DFT results

* Cu2Sb (P4/nmm): r2SCAN0 volume of the unit cell 97.14 Å³, number of atoms in the cell 6
* W (Cccm, No. 66): GFN1-xTB (tight binding) volume of the unit cell (12 atoms) 208.2 Å³